{"formula": "Cs2PdBi2", "sg": "Cmcm", "case": "(010) facet, 22.7 Å film", "xc": "PBEsol", "surface ionization energy [eV]": 2.5}
{"formula": "amorphous Ta67Ti13Ge12Hf8 oxide", "xc": "r²SCAN+rVV10", "remark": "a learned potential made the glass", "Cahill-Pohl lower limit to the thermal conductivity at room temperature [W m-1 K-1]": 0.81, "κ_min (Cahill-Pohl, high-T limit) [W m-1 K-1]": 0.88, "longitudinal sound speed c_L [km s⁻¹]": 4.21, "shear-wave velocity V_S [km s⁻¹]": 2.32}
{"formula": "TiMnCu4In2", "sg": "P4/mmm", "case": "Hf substituting for Ti, 1 in 4", "xc": "PBEsol", "substitution energy [eV]": -0.1}
{"formula": "SrIrF5", "sg": "C2/c", "case": "193Ir nuclear gamma resonance (NGR) spectrum", "xc": "r2SCAN", "Ir isomer shift relative to Ir metal [mm/s]": -3.27}